Simulation summary

1. NpCs4Br7 (C2/m, no. 12), 237Np Mössbauer spectrum: DFT-r2SCAN isomer shift (IS) at the Np site relative to NpAl2 29 mm/s
2. C26H24N2O4 (P-1, no. 2): r²SCAN+rVV10 ∂E_g/∂p -170 meV/GPa, computed V(dE_g/dV) 2.00 eV, computed a_V (lowest direct gap) 2.00 eV, K 11.8 GPa
3. Nb5Si3(100)/RuGe(100) junction: r²SCAN+rVV10 minimum interfacial distance 2.38 angstrom, interfacial dipole -0.848 eV
4. PtAuAl4 (P4/mmm): DFT-r2SCAN average partial charge on platinum by Bader partitioning -4.20 e, average partial charge on gold by Bader partitioning -3.45 e, average partial charge on aluminum by Bader partitioning 1.91 e
5. LaAsS (Pnma), dilute P solute: DFT-r2SCAN (remark: it replaces As; with a chemical potential of -0.42 eV for the replaced atom) solution energy relative to the elemental solute -0.23 eV
6. ordered PtGa0.75Al0.25 (R3, no. 146): DFT-r2SCAN orbital-resolved DOS at E_F for Pt 5d (eV⁻¹ per Pt atom) 0.16, orbital-resolved DOS at E_F for Ga 4s (eV⁻¹ per Ga atom) 0.038, orbital-resolved DOS at E_F for Ga 4p (eV⁻¹ per Ga atom) 0.17, orbital-resolved DOS at E_F for Al 3p (eV⁻¹ per Al atom) 0.16
7. Tl2Mg2USe6 (C2/m): r²SCAN+rVV10 4p-projected electron count per Se site in the occupied bands 4.6, centroid of the occupied Se 4p PDOS (E_VBM = 0) -1.73 eV
8. RuY2O6 (P21/c, no. 14): DFT-r2SCAN centroid of the Y-projected phonon DOS 164 1/cm, centroid of the Ru-projected phonon DOS 263 1/cm, centroid of the O-projected phonon DOS 420 1/cm
9. inverse weberite MnGaF5·2H2O: r²SCAN+U shifted to the HSE06 gap static index of refraction (electronic only) 1.45, ε_∞ 2.09, n(589 nm) 1.46, optical anisotropy Δn in the long-wavelength limit 0.031, birefringence Δn at 589 nm 0.031, Abbe's number 82
10. TiAuGa2 (P4/mmm): PBEsol+DMFT largest long-lived d-shell local moment in the paramagnetic state 0.176 Bohr magnetons, largest instantaneous d-shell moment m_inst 1.656 Bohr magnetons, mass enhancement m*/m 1.158
11. ordered In0.75Al0.25P (P-43m, no. 215), electrons: r²SCAN + SOC peak thermoelectric power factor per relaxation time at 300 K 12 ×10¹⁰ W/(m K² s), peak thermoelectric power factor per relaxation time at 600 K 46 ×10¹⁰ W/(m K² s), peak thermoelectric power factor per relaxation time at 900 K 99 ×10¹⁰ W/(m K² s)
12. MoO3 (P-1): DFT-r2SCAN frequency ω of the strongest infrared-active mode 583 1/cm, band strength A of the most intense IR absorption 2161 km/mol, ΣI_IR 8271 km/mol, highest LO frequency of the IR-active modes 1012 1/cm
13. C12H16Br2CuN4O2 (P-1, no. 2): DFT-HSE06 computed bandgap energy 2.7 eV
14. TiRh3 on F-terminated diamond(001): DFT-r2SCAN interface energy per unit area -1.92 J m⁻²
15. ordered Ga0.375Al0.625N (P1, no. 1), ordered, space group P1, 58% unlike pairs: SevenNet-0+D3(BJ) (machine-learned potential) heat of formation -1.2 eV per atom
16. interstitial Cu atom at the Si0.75Ge0.25-on-Si(110) interface, 1.19 x 10^14 cm^-2: DFT-HSE06 (remark: the alloy is an ordered stand-in) solute segregation energy ΔE_seg referenced to a bulk-like site in Si -0.01 eV, bulk-to-interface segregation energy ΔE_seg (Si0.75Ge0.25 bulk reference) -0.06 eV, relative solute energy in bulk Si0.75Ge0.25 (solute in bulk Si taken as zero) 0.05 eV
17. Ga8Si (P2/c): DFT-r2SCAN computed bandgap energy 0.0 eV
18. bayerite Al(OH)3 (P21/c): r²SCAN+rVV10 effective electron mass at 17° to the [101] direction 0.44 m0, m_e* perpendicular to that axis 0.46 m0
19. TiPbO3 (R-3c, no. 167): RPA@r²SCAN heat of formation -2.5 eV per atom [measured: TiPbO3 (macedonite, P4mm): formation enthalpy -1198.7 kJ/mol (298.15 K)]
20. IrZrSc3 (C2/m, no. 12): DFT-r2SCAN heat of formation -0.4 eV per atom
21. SrRu3O12 (R3c): DFT-r2SCAN magnetization M 0.1 μB per atom
22. Ru2EuBa3O9 (P63/mmc, no. 194), at T = 300 K: DFT-r2SCAN 50% thermal conductivity accumulation frequency 65 1/cm, 90% thermal conductivity accumulation frequency 210 1/cm
23. TcSm6O12 (R-3, no. 148): DFT-HSE06 (remark: 4f levels left out) computed minimum direct band gap 1.62 eV
24. Ag4Zn3Al (P4/mmm): DFT-r2SCAN CIELAB lightness 86, a* 0.00, color parameter b* 0.00, colour coordinate C* (CIELAB) 0.00
25. NaSr2PuO6 (P21/c), at 600 K: DFT-r2SCAN ω at 50% κ_ph accumulation (100 nm grains) 51 1/cm, ω at 90% κ_ph accumulation (100 nm grains) 483 1/cm
26. La3Ge2Si (Cmcm, no. 63), (0 1 0)-oriented surface: RPBE non-dissociative N2 adsorption energy with the RPBE functional -0.42 eV
27. Hf2NbIr (P4/mmm): DFT-r2SCAN total DOS at the Fermi energy calculated with SOC 0.93 per eV per atom, cohesive energy per atom with spin-orbit coupling (SOC) 6.71 eV per atom
28. F-43m BAs(110) on Ia-3d Y3Al5O12(110): r²SCAN+rVV10 with HSE06 band edges VBO (BAs relative to Y3Al5O12) 3.28 eV, CBO (BAs relative to Y3Al5O12) -1.21 eV
29. SnZnAg2Te2S2 (Fmm2, no. 42): r²SCAN+rVV10 mean atomic volume 27 Å³/atom
30. In2AgRbSe4 (C2/c, no. 15), temperature: 300: Boltzmann equation in PET-MAD, on a structure that the potential relaxed and DFT didn't coherence fraction κ_C/κ_L at 300 K (MLIP, BTE) 32.72 %, fractional four-phonon scattering rate Γ_4/Γ_tot of heat-carrying phonons at 300 K from the Boltzmann transport equation (BTE) using an ML interatomic potential 14.7 %, Λ_50 at 300 K (phonon BTE, MLIP) 28.1 nm, BTE-calculated a-axis lattice thermal conductivity κ_L at T = 300 K using a machine learning potential (MLP) 0.62 W m-1 K-1, lattice thermal conductivity along the b axis at 300 K from the Boltzmann transport equation with a machine-learning potential 0.53 W m-1 K-1, c-axis lattice thermal conductivity at 300 K from the Boltzmann transport equation with a machine-learned potential 0.36 W m-1 K-1
31. Y3Se2 (P-3m1): r²SCAN+rVV10 Fermi-level density of states 0.60 per eV per atom
32. CoCrO4·H2O (C2/c): r²SCAN+U m*_DOS (electrons) 3.6 m0, N_c at 300 K 1.7e+20 per cm³, splitting between the lowest CB and the next like-spin CB 0.15 eV, hole mass 3.6 m0, hole density-of-states effective mass 4.8 m0, effective density of states for holes at T = 300 K 2.6e+20 per cm³